Simulation summary

Within r2SCAN+rVV10, the BaSrAs<sub>6</sub>(110) surface (Cm, monoclinic) (top layer a half-occupied layer of Ba, then As) is found to have a work function Φ of 2.85 eV. The (100) surface of CaMg4Ag (Pmma) (ending in half a plane of Mg over CaMgAg) was studied in r2SCAN, where its work function Φ equals 3.42 eV. Within r2SCAN, the (01-12) surface of Co2Sn3Te3 (R-3) (ending in half a plane of Sn over Te) is found to have a work function Φ of 4.50 eV. Within r2SCAN, the (11-2) surface of Tb2Al3Si2 (C2/m) (ending in Si over Tb2Al3) is found to have a work function Φ of 3.82 eV. The (001) surface of TaNb2 (I4/mmm) was studied in r2SCAN, where its work function Φ equals 3.62 eV. Within r2SCAN+rVV10, the NbS<sub>3</sub>-HP(100) surface (top layer S, then S, Nb, S, S, S, S and Nb) is found to have a work function Φ of 4.71 eV. Within r2SCAN, the V<sub>5</sub>W<sub>3</sub>(110) surface (Cmmm, orthorhombic) (top layer VW, then VW and VW) is found to have a work function Φ of 4.00 eV. The (110) surface of ScIrCoGa (F-43m) (6.4 Å film) was studied in LDA, where its work function Φ equals 4.11 eV.